Calculated properties

MACE-MPA-0 (machine-learned potential) gives Al2CO in P-6m2 a volume of the conventional unit cell (Z = 1) of 43.81 Å³ and a volume per atom of 10.95 Å³.
PBEsol gives Hf4Bi5Sb3 in Fmm2 a volume of the unit cell (48 atoms) of 1211 Å³ and a volume per atom of 25.22 Å³.
r2SCAN gives MnIr4Ga3 in Pmmm a unit cell volume of 111.0 Å³ and a number of atoms in the cell of 8.
MS0 gives Zr2AlN in R-3m a conventional cell volume (hexagonal axes, Z = 3) of 197.1 Å³.
HSE06 predicts that Ag2CdSiS2Se2 in Fmm2 has a cell volume of 773.4 Å³ and a number of formula units Z of 4.
r2SCAN+rVV10 gives TlMo3Te3 in P63/m a conventional cell volume of 361.3 Å³ and a number of atoms in the cell of 14.
PBE+U gives Tl4MnF7 in I-4m2 a cell volume V of 609.8 Å³ and a number of formula units Z of 2.
PBEsol predicts that La3LuSe6 in Pnnm has a volume of the conventional unit cell (40 atoms) of 1049 Å³ and a volume per atom of 26.23 Å³.
r2SCAN predicts that BaSiO3 in P-1 has a unit cell volume of 486.9 Å³ and a number of atoms in the cell of 30.
r2SCAN+U gives SrTi2O5 in Cmcm a volume of the unit cell of 392.3 Å³ and a number of formula units Z of 4.
r2SCAN predicts that Sr3Cr2W2O12 in P-4m2 has a unit-cell volume (Z = 1) of 233.1 Å³ and a volume per atom of 12.27 Å³.
r2SCAN+rVV10 gives Ba4HgSn6 in P-6m2 a unit cell volume (Z = 1) of 396.1 Å³ and a volume per atom of 36.01 Å³.
rev-vdW-DF2 gives Ge2BiSbS5 in R3m a unit cell volume (hexagonal axes) of 633.3 Å³ and a number of formula units Z of 3.
HSE06 gives Cs2Tl3I5 in C2/m a unit cell volume of 1031 Å³ and a number of formula units Z of 2.
PBEsol predicts that AgAuCaGeTe4 in I-4 has a conventional cell volume (16 atoms) of 527.2 Å³ and a volume per atom of 32.95 Å³.
PBEsol predicts that Ta5Sb in P2/m has a unit-cell volume of 108.4 Å³ and a number of formula units Z of 1.
EAM (force field) predicts that W5Mo3 in R32 has a unit cell volume (hexagonal axes) of 398.6 Å³, a number of formula units Z of 3 and a volume per atom of 16.61 Å³.
MACE-MPA-0+D3(BJ) (machine-learned potential) gives Hf3PtS2Se6 in P2/m a volume of the unit cell (12 atoms) of 272.6 Å³.
r2SCAN gives kyawthuite (BiSbO4) in C2/c a volume of the unit cell of 315.4 Å³, a number of formula units Z of 4 and a volume per atom of 13.14 Å³.
optB88-vdW gives KGaGeS4 in I-4 a volume of the conventional unit cell of 361.2 Å³ and a number of atoms in the cell of 14.
PBEsol predicts that Zn3Mn3Se2Te4 in P3m1 has a cell volume of 324.4 Å³ and a number of atoms in the cell of 12.
MACE-MPA-0 (machine-learned potential) predicts that CdSc2Si2O8 in P-3c1 has a unit cell volume of 381.5 Å³ and a number of formula units Z of 2.
PET-MAD-S 1.6 (machine-learned potential) gives LiInPtSn in F-43m a conventional cell volume of 288.2 Å³, a number of formula units Z of 4 and a volume per atom of 18.01 Å³.
MACE-MPA-0 (machine-learned potential) predicts that Co3Ni2Cu3Al8 in Pmm2 has a unit cell volume of 195.3 Å³ and a number of formula units Z of 1.
r2SCAN predicts that Pu4C2Cl5 in Immm has a unit cell volume of 494.6 Å³ and a number of formula units Z of 2.
vdW-DF3-opt2 gives ZnN in F-43m a volume of the conventional unit cell (8 atoms) of 93.59 Å³.
HSE06+D3(BJ) gives BiY3Se6 in Pm a unit cell volume of 269.9 Å³ and a number of atoms in the cell of 10.
PET-OMat-S+D3(BJ) (machine-learned potential) predicts that Zn4SSe2Te in Pm has a volume of the unit cell (8 atoms) of 185.1 Å³ and a volume per atom of 23.13 Å³.
r2SCAN gives MnPaPu2O8 in P-1 a unit cell volume (Z = 2) of 305.5 Å³.
PBE predicts that SiGe in Cm has a volume of the unit cell of 438.8 Å³ and a number of formula units Z of 10.
PET-OMat-S (machine-learned potential) gives Zr6IrBi2 in P-62m a unit cell volume (9 atoms) of 205.8 Å³ and a volume per atom of 22.87 Å³.
r2SCAN+rVV10 gives SnMoN in P-1 a unit cell volume (Z = 16) of 766.1 Å³.